First-principles data

We ran r2SCAN meta-GGA on tetragonal Au2SrO2 (No. 141) and found that its net moment is 0.00 μB per atom.
We ran r²SCAN+rVV10 on KTiPSe5 (C2/m) and found that its net moment is 0.00 μB per atom.
When PbTaS2 (P-6m2) is calculated with DFT (PBE), the net moment is 0.00 μB per atom.
We ran r²SCAN+rVV10 on trigonal ThPbI6 (No. 163) and found that its net moment is 0.00 μB per atom.
When triclinic Al7Ga5O18 (No. 1) is calculated with r2SCAN meta-GGA, the net moment is 0.00 μB per atom.
When trigonal Hf2N2Cl (No. 164) is calculated with r²SCAN+rVV10, the net moment is 0.00 μB per atom.
We ran DFT (PBE) on CoAlV2O8 (Cm) and found that its net moment is 0.00 μB per atom.
We ran HSEsol on monoclinic GaTlS2 and found that its net moment is 0.00 μB per atom.
When tetragonal AgThPO (No. 129) is calculated with r2SCAN meta-GGA, the net moment is 0.00 μB per atom.
We ran r2SCAN meta-GGA on cubic Rh9Fe7 (No. 221) and found that its net moment is 2.07 μB per atom.
When cubic TiScN2 (No. 227) is calculated with r2SCAN meta-GGA, the net moment is 0.00 μB per atom.
When orthorhombic Fe2V3TaB4 (No. 38) is calculated with r2SCAN meta-GGA, the net moment is 0.00 μB per atom.